Simulation summary

r2SCAN run on InNi₃Te₂ (I4/mmm) finished: mean energy of the filled tellurium 5s states measured from the Fermi level = -12.54 eV, Te 5p orbital occupancy per atom = 4.3, mean energy of the filled tellurium 5p states measured from the Fermi level = -4.42 eV
r2SCAN+rVV10 run on CrBi₂Se₄ (C2/m) finished: mean energy of the filled selenium 4p states measured from the Fermi level = -3.64 eV
r2SCAN run on EuPtAs (I41md) finished: mean energy of the filled arsenic 4s states measured from the Fermi level = -11.64 eV, As 4p orbital occupancy per atom = 3.6, mean energy of the filled arsenic 4p states measured from the Fermi level = -3.58 eV
r2SCAN+rVV10 run on Bi₂SnGa (P4/mmm) finished: mean energy of the filled tin 5p states measured from the Fermi level = -3.29 eV, Bi 6s orbital occupancy per atom = 1.9, mean energy of the filled bismuth 6s states measured from the Fermi level = -10.79 eV, Bi 6p orbital occupancy per atom = 3.0, mean energy of the filled bismuth 6p states measured from the Fermi level = -3.02 eV
r2SCAN+rVV10 run on Mn₄BiSe₈ (R3̄m) finished: mean energy of the filled selenium 4p states measured from the Fermi level = -3.20 eV
r2SCAN run on ordered CuSiAs₀.₅P₁.₅ (C2) finished: mean energy of the filled arsenic 4p states measured from the Fermi level = -3.25 eV, P 3p orbital occupancy per atom = 3.8, mean energy of the filled phosphorus 3p states measured from the Fermi level = -3.60 eV
r2SCAN+rVV10 run on Na2AgUSe4 (P2/m) finished: mean energy of the filled selenium 4p states measured from the Fermi level = -2.45 eV
r2SCAN+rVV10 run on ordered LaTe₀.₇₅S₀.₂₅ (R3̄m) finished: mean energy of the filled tellurium 5p states measured from the Fermi level = -3.95 eV, S 3p orbital occupancy per atom = 4.5, mean energy of the filled sulfur 3p states measured from the Fermi level = -4.77 eV
r2SCAN run on Sc₄C₂BiSb (P6̄m2) finished: mean energy of the filled bismuth 6p states measured from the Fermi level = -3.21 eV, Sb 5s orbital occupancy per atom = 1.7, mean energy of the filled antimony 5s states measured from the Fermi level = -9.70 eV, Sb 5p orbital occupancy per atom = 3.6, mean energy of the filled antimony 5p states measured from the Fermi level = -3.15 eV
r2SCAN+rVV10 run on Sc₆YTe₈ (Fm3̄m) finished: mean energy of the filled tellurium 5p states measured from the Fermi level = -4.18 eV
r2SCAN run on Y6GeC2Se3 (C2/m) finished: mean energy of the filled carbon 2p states measured from the Fermi level = -1.51 eV, Se 4p orbital occupancy per atom = 4.7, mean energy of the filled selenium 4p states measured from the Fermi level = -3.74 eV
r2SCAN+rVV10 run on Y8As3TeSe4 (R-3m) finished: mean energy of the filled tellurium 5s states measured from the Fermi level = -12.93 eV, Te 5p orbital occupancy per atom = 4.5, mean energy of the filled tellurium 5p states measured from the Fermi level = -4.52 eV, Se 4p orbital occupancy per atom = 4.6, mean energy of the filled selenium 4p states measured from the Fermi level = -4.98 eV
r2SCAN run on CoVY₂Si₂C (Cm) finished: mean energy of the filled silicon 3p states measured from the Fermi level = -3.07 eV, C 2p orbital occupancy per atom = 3.3, mean energy of the filled carbon 2p states measured from the Fermi level = -3.41 eV
r2SCAN+rVV10 run on PtTl₂I₅ (Fmmm) finished: mean energy of the filled iodine 5p states measured from the Fermi level = -2.55 eV
r2SCAN run on PuCuAgS₃ (P1̄) finished: mean energy of the filled plutonium 5f states measured from the Fermi level = -1.54 eV, S 3p orbital occupancy per atom = 4.6, mean energy of the filled sulfur 3p states measured from the Fermi level = -3.35 eV
r2SCAN+rVV10 run on La₈Sb₃Te₄Se (R3̄m) finished: mean energy of the filled antimony 5p states measured from the Fermi level = -2.50 eV, Te 5s orbital occupancy per atom = 1.6, mean energy of the filled tellurium 5s states measured from the Fermi level = -12.11 eV, Te 5p orbital occupancy per atom = 4.4, mean energy of the filled tellurium 5p states measured from the Fermi level = -3.87 eV, Se 4p orbital occupancy per atom = 4.5